DFT results

## monoclinic As2Ba3O16P4 (space group C2/c, no. 15), V(O) center, 8f (0.18, 0.16, 0.46)
r2SCAN with HSE06 band edges results
remark: further charges may be stable
zero phonon line (electron capture at charge +2): 3.42 eV
classical barrier to nonradiative capture (electron capture at charge +2): 0.09 eV